With PET-OMat-S (machine-learned potential), we obtain for InAsSnS (space group R3m) a volume of the unit cell (hexagonal axes) of 344.5 Å³, a number of atoms in the cell of 12 and a volume per atom of 28.71 Å³.
With MACE-MPA-0 (machine-learned potential), we obtain for Mo2 Nb1 W1 (space group Fm-3m) a unit-cell volume of 262.4 Å³ and a number of formula units Z of 4.
With PET-OMAD-S+D3(BJ) (machine-learned potential), we obtain for CrO3 (space group Ama2) a unit cell volume (16 atoms) of 220.2 Å³.
With r2SCAN+rVV10, we obtain for C16H24Br4N2Zn (space group P1) a volume of the conventional unit cell (Z = 1) of 513.2 Å³ and a volume per atom of 10.92 Å³.
Calculations on Pb2 Pd1 (space group I4/mcm) with EAM (force field) (remark: doubtful: it relaxed to a cell whose proportions differ from the given one's by over 8%) yield a unit cell volume (12 atoms) of 301.3 Å³.
Calculations on Bi3 S6 Sn1 (space group Cmc21) with r2SCAN+rVV10 yield a unit-cell volume (Z = 4) of 1008 Å³.
Calculations on Al4 Co3 (space group C2/m) with MACE-MPA-0 (machine-learned potential) yield a volume of the conventional unit cell of 180.9 Å³ and a number of formula units Z of 2.
With revPBE, we obtain for calcium dichloride (space group Fm-3m) a volume of the conventional unit cell of 320.0 Å³ and a number of formula units Z of 4.